{"compound": "ReVB2", "space_group": "Amm2", "method": "r²SCAN", "remark": "without LO-TO splitting", "top optical phonon [cm⁻¹]": 745}
{"compound": "Ga3Se4", "space_group": "C2/m", "method": "r²SCAN+rVV10", "energy of formation [eV per atom]": -0.67}
{"compound": "Ti2CrGe2", "space_group": "P4/mbm", "method": "r²SCAN", "elastic constant (C11) [GPa]": 239, "elastic constant (C12) [GPa]": 60.9, "elastic constant (C13) [GPa]": 77.8, "elastic constant (C33) [GPa]": 180, "elastic constant (C44) [GPa]": 108, "elastic constant (C66) [GPa]": 96.9}
{"compound": "LaNi3Ir2", "space_group": "Cmmm", "method": "r²SCAN", "states at the Fermi level per eV per atom of its element (La 5d)": 0.18, "states at the Fermi level per eV per atom of its element (La 4f)": 0.068, "states at the Fermi level per eV per atom of its element (Ni 3d)": 0.79, "states at the Fermi level per eV per atom of its element (Ir 5d)": 0.92}
{"compound": "CaPtAg", "space_group": "Imma", "method": "r²SCAN", "plasma frequency [eV]": 4.34, "rms Fermi velocity [×10⁵ m/s]": 6.93, "resistivity times mean free path [×10⁻¹⁶ Ω m²]": 18.8, "lowest plasma frequency [eV]": 4.18, "highest plasma frequency [eV]": 4.43, "resistivity times mean free path along best axis [×10⁻¹⁶ Ω m²]": 18.1}
{"compound": "K5ClF4", "space_group": "R-3m", "method": "r²SCAN", "energy above hull [meV/atom]": 27, "cohesive energy [eV/atom]": 3.67, "density [g/cm³]": 2.44}
{"compound": "Cs2NaErCl6", "space_group": "Fm-3m", "system": "erbium on the sodium site (ErNa), in the growth limit that most favours this defect", "method": "r²SCAN+rVV10 with HSE06 band edges", "formation energy with Fermi level at valence band top (charge +2) [eV]": -8.68, "formation energy with Fermi level at valence band top (charge +1) [eV]": -3.68, "formation energy with Fermi level at valence band top (charge 0) [eV]": 2.08, "formation energy with Fermi level at valence band top (charge -1) [eV]": 8.33, "formation energy with Fermi level at valence band top (charge -2) [eV]": 15.33}
{"compound": "ZnGa2S4", "space_group": "P-42m", "system": "Ga on Zn's site, in the growth that favours it most", "method": "r²SCAN with HSE06 band edges", "remark": "further charges may be stable", "formation energy with Fermi level at valence band top (charge +1) [eV]": -1.84, "formation energy with Fermi level at valence band top (charge -1) [eV]": 4.42}
{"compound": "Ta6CN2(0001)", "space_group": "P-31m", "system": "outermost layer 2 N, subsurface 3 Ta", "method": "r²SCAN", "work function [eV]": 5.00}
{"compound": "Cs3Ag2Br", "space_group": "P4/mmm", "method": "LDA", "bulk modulus [GPa]": 16}
{"compound": "ZrSnTe", "space_group": "I4/mmm", "method": "HSE", "theoretical band gap [eV]": 0.00}
{"compound": "ordered RhAl0.5In0.5O4", "space_group": "P-1", "method": "PET-OMat-S (machine-learned potential)", "shear modulus (Hill average) [GPa]": 82.75, "Young's modulus (Hill average) [GPa]": 216.3, "Poisson's ratio (Hill average)": 0.307, "longitudinal speed of sound in a polycrystal [km/s]": 7.039, "transverse speed of sound in a polycrystal [km/s]": 3.713, "elastic Debye temperature [K]": 556.3}
{"compound": "TiFeB3", "space_group": "Cmcm", "method": "r²SCAN", "nearest neighbours (B–B) [Å]": 1.74, "nearest neighbours (Fe–B) [Å]": 2.12, "nearest neighbours (Ti–B) [Å]": 2.34}
{"compound": "ordered ZnGeAs1.5P0.5", "space_group": "C2", "method": "r²SCAN", "remark": "signs depend on the cell's orientation", "ions' part of the Pockels coefficient (r61) [pm/V]": -0.70, "ions' part of the Pockels coefficient (r12) [pm/V]": -0.66, "ions' part of the Pockels coefficient (r43) [pm/V]": 0.60, "ions' part of the Pockels coefficient (r32) [pm/V]": 0.61, "ions' part of the Pockels coefficient (r41) [pm/V]": 0.39, "ions' part of the Pockels coefficient (r63) [pm/V]": 0.38}
{"compound": "Co6OF11", "space_group": "Amm2", "method": "r²SCAN+U shifted to the HSE06 gap", "refractive index at 589 nm (along a)": 1.67, "refractive index at 589 nm (along b)": 1.59, "refractive index at 589 nm (along c)": 1.95}
{"compound": "Zn2InSbN4", "space_group": "I-4", "method": "HSE", "theoretical band gap [eV]": 1.22}
{"compound": "EuNiGe2(110)", "space_group": "Cmcm", "system": "outermost layer Eu, subsurface Ge", "method": "r²SCAN", "outer atoms move out from slab middle (Eu) [Å]": -0.13}
{"compound": "InGaP2(100) [zincblende (110)]/WSe2(0001) heterointerface, coincidence cell 2", "method": "r²SCAN+rVV10 with HSE06 band edges", "valence offset (film less substrate) [eV]": -0.179, "conduction offset (film less substrate) [eV]": 0.186}
{"compound": "TaMoC", "space_group": "C2/m", "method": "r²SCAN", "states at the Fermi level per eV per atom of its element (Ta 5d)": 0.41, "states at the Fermi level per eV per atom of its element (Mo 4d)": 0.61, "states at the Fermi level per eV per atom of its element (C 2p)": 0.062}
{"compound": "Nb2PTe2", "space_group": "R-3m", "method": "r²SCAN+rVV10", "states at the Fermi level [per eV per atom]": 0.41}
{"compound": "orthorhombic lithium magnesium nitride", "method": "r²SCAN", "rms displacement along one axis at 298 K (Li) [Å]": 0.107, "rms displacement along one axis at 298 K (Mg) [Å]": 0.072, "rms displacement along one axis at 298 K (N) [Å]": 0.072}
{"compound": "manganese thiophosphate", "space_group": "C2/m", "method": "r²SCAN+rVV10", "mean phonon frequency (Mn) [cm-1]": 132, "mean phonon frequency (P) [cm-1]": 413, "mean phonon frequency (S) [cm-1]": 250}
{"compound": "MgZnAl", "space_group": "P-62m", "method": "r²SCAN", "width of hyperbolic range [eV]": 0.00, "mean interband ε2 from 800 to 2500 nm": 55}
{"compound": "La4Sb3Te", "space_group": "I4/mmm", "method": "r²SCAN+rVV10", "reflectance (450 nm) [%]": 36, "reflectance (550 nm) [%]": 36, "reflectance (633 nm) [%]": 35, "reflectance (650 nm) [%]": 35}
{"compound": "La2Pt6SnB", "space_group": "R-3m", "method": "r²SCAN", "states at the Fermi level per eV per atom of its element (La 5d)": 0.49, "states at the Fermi level per eV per atom of its element (La 4f)": 0.074, "states at the Fermi level per eV per atom of its element (Pt 5d)": 0.33, "states at the Fermi level per eV per atom of its element (Sn 5s)": 0.024, "states at the Fermi level per eV per atom of its element (Sn 5p)": 0.86, "states at the Fermi level per eV per atom of its element (B 2p)": 0.20}
{"compound": "Sc4PdPtCu2", "space_group": "R-3m", "method": "r²SCAN", "colour CIELAB (L*)": 68, "colour CIELAB (a*)": 9, "colour CIELAB (b*)": 21, "colour CIELAB (C*)": 23}
{"compound": "ZrTaVO6", "space_group": "P42nm", "system": "at 300 K", "method": "r²SCAN+U", "cubic forces at classical thermal displacements percent of harmonic": 15, "four phonon percent of heat carrying phonons scattering": 6, "tunnelling percent of conductivity": 8}
{"compound": "Bi3ScO6", "space_group": "P21/c", "method": "r²SCAN", "elastic constant (C11) [GPa]": 203, "elastic constant (C12) [GPa]": 93.1, "elastic constant (C13) [GPa]": 96.2, "elastic constant (C22) [GPa]": 215, "elastic constant (C23) [GPa]": 85.4, "elastic constant (C33) [GPa]": 184}
{"compound": "SrCa2Se3", "space_group": "P-3m1", "system": "Se vacancy, site 1b at 0 0 0.5, in the growth that favours it most", "method": "r²SCAN+rVV10 with HSE06 band edges", "remark": "further charges may be stable", "formation energy with Fermi level in mid gap [eV]": -0.41}
{"compound": "ZnNiP2O7", "space_group": "P-1", "system": "300 K", "method": "r²SCAN+U", "frequency below which heat is carried (50%) [cm-1]": 62, "frequency below which heat is carried (90%) [cm-1]": 193}
{"compound": "MoRh", "space_group": "P4/mmm", "method": "GGA-PBEsol", "remark": "without LO-TO splitting", "top optical phonon [cm⁻¹]": 192}
{"compound": "Y2C(10-14) deposited on Ca4Bi2O(001)", "method": "r²SCAN+rVV10", "shortest distance across [Å]": 2.63, "interface dipole [eV]": 0.09}